| Formula | Symmetry | Theory | Theoretical bandgap energy [eV] |
|---|---|---|---|
| NaLa3GeS7 | P6_3, #173 | HSE06 | 3.0 |